DFT results

According to DFT-r2SCAN, In2LaGe (P4mm, No. 99) has a states at the Fermi level per eV per atom of its element (La 5d) of 0.42, a states at the Fermi level per eV per atom of its element (La 4f) of 0.075, a states at the Fermi level per eV per atom of its element (In 5s) of 0.045, a states at the Fermi level per eV per atom of its element (In 5p) of 0.21, a states at the Fermi level per eV per atom of its element (Ge 4s) of 0.010 and a states at the Fermi level per eV per atom of its element (Ge 4p) of 0.18.
At the DFT-r2SCAN level, LaCoC2 (P41) shows a states at the Fermi level per eV per atom of its element (La 5d) of 0.055, a states at the Fermi level per eV per atom of its element (La 4f) of 0.010, a states at the Fermi level per eV per atom of its element (Co 3d) of 0.14 and a states at the Fermi level per eV per atom of its element (C 2p) of 0.022.
At the DFT-r2SCAN level, Ga3InNi4Y2 (P-4m2, No. 115) shows a states at the Fermi level per eV per atom of its element (Y 4d) of 0.81, a states at the Fermi level per eV per atom of its element (Ni 3d) of 0.66, a states at the Fermi level per eV per atom of its element (In 5s) of 0.039, a states at the Fermi level per eV per atom of its element (In 5p) of 0.59, a states at the Fermi level per eV per atom of its element (Ga 4s) of 0.050 and a states at the Fermi level per eV per atom of its element (Ga 4p) of 0.53.
At the r²SCAN+rVV10 level, InCe2K2S6 (C2/m, No. 12) shows a states at the Fermi level per eV per atom of its element (Ce 5d) of 0.007, a states at the Fermi level per eV per atom of its element (Ce 4f) of 5.13, a states at the Fermi level per eV per atom of its element (In 5s) of 0.00, a states at the Fermi level per eV per atom of its element (In 5p) of 0.00 and a states at the Fermi level per eV per atom of its element (S 3p) of 0.004.
At the DFT-r2SCAN level, BiY5S4 (C2/m, No. 12) shows a states at the Fermi level per eV per atom of its element (Y 4d) of 0.74, a states at the Fermi level per eV per atom of its element (Bi 6s) of 0.007, a states at the Fermi level per eV per atom of its element (Bi 6p) of 0.15 and a states at the Fermi level per eV per atom of its element (S 3p) of 0.068.
According to DFT-r2SCAN, Al3Rh2V (P4/mmm, No. 123) has a states at the Fermi level per eV per atom of its element (V 3d) of 1.59, a states at the Fermi level per eV per atom of its element (Rh 4d) of 0.29 and a states at the Fermi level per eV per atom of its element (Al 3p) of 0.20.
According to DFT-r2SCAN, RhSc3Si3 (Pnma, No. 62) has a states at the Fermi level per eV per atom of its element (Sc 3d) of 0.62, a states at the Fermi level per eV per atom of its element (Rh 4d) of 0.41 and a states at the Fermi level per eV per atom of its element (Si 3p) of 0.16.
At the DFT-r2SCAN level, Pt12TiMg3 (P4/mmm, No. 123) shows a states at the Fermi level per eV per atom of its element (Ti 3d) of 0.42 and a states at the Fermi level per eV per atom of its element (Pt 5d) of 0.82.